osbornite (TiN), +2.4% uniaxial deformation along [111] | PET-OMAD-S (machine-learned potential) | ΔE vs. the undeformed cell: 5.695 meV per atom | uniaxial stress (+ tensile, − compressive): 7.942 GPa
Mg4TlSb3 (P4/mmm, tetragonal) | r²SCAN | mass density: 4.65 g/cm3 | E_compound − E_competing phases: 42 meV per atom | atomisation energy per atom: 2.46 eV per atom